First-principles data

KSnP (R3m) by HSE06 => cell volume (hexagonal axes) 266.7 Å³, number of atoms in the cell 9
HfNbC2 (P-6m2) by LDA => cell volume (Z = 1) 53.65 Å³
RuWO4 (I41md) by PBEsol => cell volume (Z = 4) 258.8 Å³
Ta2RuCu (I4/mmm) by PET-OMAD-S (machine-learned potential) => cell volume 120.0 Å³, number of atoms in the cell 8
rock-salt YSb (Fm-3m) by PBEsol => cell volume (Z = 4) 229.0 Å³
ZrN (P6_3/mmc) by r2SCAN => cell volume (4 atoms) 48.27 Å³
Ta4Mo2C5 (C2) by r2SCAN+rVV10 => cell volume 257.4 Å³, number of atoms in the cell 22
TaMoNiGa5 (Pmm2) by r2SCAN => cell volume 117.6 Å³, number of atoms in the cell 8
CdMgTe2 (P-4m2) by PBEsol => cell volume 135.4 Å³, number of formula units Z 1
AlBN2 (Pmm2) by rev-vdW-DF2 => cell volume 86.46 Å³, number of atoms in the cell 8, volume per atom 10.81 Å³
MoSeS (P-6m2) by PBE+D3(BJ) => cell volume 221.2 Å³, number of formula units Z 4
Sc3FeC4 (Immm) by PBE => cell volume (Z = 2) 178.4 Å³, volume per atom 11.15 Å³